DFT results

- molybdenum hemicarbide in Pbcn, orthorhombic: r²SCAN magnetic moment 0.00 μB per formula unit
- chromatite (calcium chromate(VI)): HSE06+D3 total magnetic moment 0.00 μB per formula unit
- theta-copper dialuminide in I4/mcm, tetragonal: GGA-PBEsol magnetic moment per formula unit 0.00 μB
- Ru7Ho3B2 in R-3m, rhombohedral: GGA-PBE (remark: 4f moments left out) net moment per formula unit 0.00 μB
- Pt2LiK2O6 in C2/m, monoclinic: r²SCAN net magnetic moment per formula unit 1.0 μB
- Hf2NbN3 in P-3m1: r²SCAN total spin moment 0.00 μB per formula unit
- MnGe2 in I4/mcm, tetragonal: r²SCAN (remark: other calculations of this phase find no net moment) magnetic moment per formula unit 2.15 μB
- CdP2Se3 in P3, trigonal: r2SCANh net moment 0.00 μB/formula unit
- VFeNiO4 in Imma, orthorhombic: r²SCAN total magnetic moment 1.00 μB per formula unit
- NiCuF5 in P-1, triclinic: r2SCAN+U total spin moment 0.00 μB/formula unit
- Au3W15Sc2 in P4/mmm, tetragonal: GGA-PBE total magnetic moment 0.00 μB/formula unit
- FeSO4 in Pnma: AM05 (remark: in its own antiferromagnetic order) total spin moment per formula unit 0.00 μB